Compound, Symmetry, Method, Result
trigonal Ti4Ge2CN, P-3m1, r²SCAN, Ti–N nearest-neighbor distance 2.10 angstrom; Ti–C nearest-neighbor distance 2.11 angstrom; Ti–Ge nearest-neighbor distance 2.71 angstrom
K3La2CeSe6, C2/m, r2SCAN+rVV10, Ce–Se nearest-neighbor distance 3.00 angstrom; La–Se nearest-neighbor distance 3.02 angstrom; K–Se nearest-neighbor distance 3.32 angstrom
Ti2Cu2Zn, Cmmm, r²SCAN, Cu–Cu nearest-neighbor distance 2.47 angstrom; Cu–Zn nearest-neighbor distance 2.54 angstrom; Ti–Ti nearest-neighbor distance 2.59 angstrom
CeNbO4, I41/a, r2SCAN+U, Nb–O nearest-neighbor distance 1.87 angstrom; Ce–O nearest-neighbor distance 2.47 angstrom
cubic Sr4CuFe3O12, Im-3m, r2SCAN+U, Fe–O nearest-neighbor distance 1.86 angstrom; Cu–O nearest-neighbor distance 1.99 angstrom; Sr–O nearest-neighbor distance 2.72 angstrom
rhombohedral Li2TlIO6, R3, r²SCAN, I–O nearest-neighbor distance 1.87 angstrom; Li–O nearest-neighbor distance 1.95 angstrom; Tl–O nearest-neighbor distance 2.19 angstrom
CrMnIr2, Pmm2, r²SCAN, Cr–Ir nearest-neighbor distance 2.65 angstrom; Mn–Ir nearest-neighbor distance 2.66 angstrom
hexagonal MnNi3, P63/mmc, r²SCAN, Ni–Ni nearest-neighbor distance 2.46 angstrom; Mn–Ni nearest-neighbor distance 2.52 angstrom
SrLaCu2As2, P-3m1, r²SCAN, Cu–As nearest-neighbor distance 2.42 angstrom; La–Cu nearest-neighbor distance 3.14 angstrom; Sr–As nearest-neighbor distance 3.25 angstrom
tetragonal Bi2PdO4, P4/ncc, r²SCAN, Pd–O nearest-neighbor distance 2.02 angstrom; Bi–O nearest-neighbor distance 2.15 angstrom
monoclinic Ba2YPuS6, P21/c, r2SCAN+rVV10, Pu–S nearest-neighbor distance 2.58 angstrom; Y–S nearest-neighbor distance 2.68 angstrom; Ba–S nearest-neighbor distance 3.14 angstrom
rhombohedral CrSn4Se8, R-3m, r2SCAN+rVV10, Cr–Se nearest-neighbor distance 2.58 angstrom; Sn–Se nearest-neighbor distance 2.75 angstrom
cubic K4CdPu3O12, Im-3m, r2SCAN+U, Pu–O nearest-neighbor distance 1.93 angstrom; Cd–O nearest-neighbor distance 2.31 angstrom; K–O nearest-neighbor distance 3.00 angstrom
tetragonal KPb, I41/acd, r²SCAN, Pb–Pb nearest-neighbor distance 3.11 angstrom; K–Pb nearest-neighbor distance 3.72 angstrom
monoclinic Y6CN2S3, C2/m, r²SCAN, Y–C nearest-neighbor distance 2.49 angstrom; Y–N nearest-neighbor distance 2.49 angstrom; Y–S nearest-neighbor distance 2.78 angstrom
trigonal Ba3PaZr2O9, P-3m1, r²SCAN, Zr–O nearest-neighbor distance 2.09 angstrom; Pa–O nearest-neighbor distance 2.24 angstrom; Ba–O nearest-neighbor distance 3.00 angstrom
hexagonal SrC18, P-62m, r2SCAN+rVV10, C–C nearest-neighbor distance 1.42 angstrom; Sr–C nearest-neighbor distance 2.89 angstrom
Ni4ZnSn, C2/m, r²SCAN, Ni–Ni nearest-neighbor distance 2.48 angstrom; Ni–Zn nearest-neighbor distance 2.53 angstrom; Ni–Sn nearest-neighbor distance 2.60 angstrom
trigonal PdAuGe2, P-3m1, r²SCAN, Pd–Ge nearest-neighbor distance 2.59 angstrom; Au–Ge nearest-neighbor distance 2.68 angstrom
monoclinic La4Ir2Pd, C2/m, r²SCAN, La–Ir nearest-neighbor distance 2.83 angstrom; Ir–Pd nearest-neighbor distance 2.96 angstrom
Na2HfS3, C2/m, r²SCAN, Hf–S nearest-neighbor distance 2.55 angstrom; Na–S nearest-neighbor distance 2.73 angstrom
tetragonal InS, I4/mmm, r²SCAN, In–S nearest-neighbor distance 2.53 angstrom
tetragonal LaY2SnN, P4/mmm, r²SCAN, Y–N nearest-neighbor distance 2.42 angstrom; La–N nearest-neighbor distance 2.53 angstrom; La–Sn nearest-neighbor distance 3.42 angstrom
monoclinic KNpF5, C2/c, r²SCAN, Np–F nearest-neighbor distance 2.11 angstrom; K–F nearest-neighbor distance 2.59 angstrom